Simulation summary

crystal & symmetry & functional & states at the Fermi level [per eV per atom] \\
\hline
Ce$_3$N$_8$Nd$_5$ & R$\bar{3}$m, rhombohedral & r²SCAN & 0.49 \\